Task: estimate the HSE06 + spin-orbit coupling result for valence-band holes in ordered Ga₀.₇₅Al₀.₂₅P (space group P4̄3m, cubic).
Answer: (PF/τ)_max (300 K) 16 ×10¹⁰ W/(m K² s), (PF/τ)_max (600 K) 46 ×10¹⁰ W/(m K² s) and (PF/τ)_max (900 K) 83 ×10¹⁰ W/(m K² s)

Q: What does r2SCAN give for PbGeTeO₆ (space group P312, trigonal)?
A: The κL along a at room temperature (BTE, r2SCAN) is 6.80 W/(m·K), the b-axis lattice thermal conductivity at room temperature from the Boltzmann transport equation with r2SCAN is 6.80 W/(m·K), the lattice thermal conductivity κL in the c direction at room temperature from the phonon BTE with the r2SCAN functional is 2.40 W/(m·K), the κ-weighted median phonon MFP (r2SCAN, BTE, 300 K) is 11.2 nm, the r2SCAN-BTE orientationally averaged lattice thermal conductivity at room temperature in the isotopically pure limit is 5.42 W/(m·K) and the four-phonon contribution to the total scattering rate of heat-carrying phonons at room temperature (BTE, r2SCAN) is 11.2 %.

Q: What does HSE06 give for Cs₂AgAcCl₆ (space group Fm3̄m, cubic)?
A: The calculated bandgap is 4.8 eV.

Task: estimate the r2SCAN result for AmB₄O₇ (space group Pmn2₁, orthorhombic).
Answer: magnetization M 0.6 μ_B/atom